Simulation summary

[PBEsol] tetragonal Nb4VRu (P4/mmm): formation enthalpy = -0.11 eV/atom
[WC] Ti2PdAu (Fm-3m): formation enthalpy = -0.40 eV/atom
[r2SCAN] tetragonal LaNb2Ga4 (I4/mmm): formation enthalpy = -0.48 eV/atom
[r2SCAN] Ag3AuO2 (R-3m): formation enthalpy = -0.17 eV/atom